DFT results

CuHg2GaS4 [No. 82] was studied in HSE06, where its unit cell volume (16 atoms) equals 354.4 Å³ and its volume per atom equals 22.15 Å³.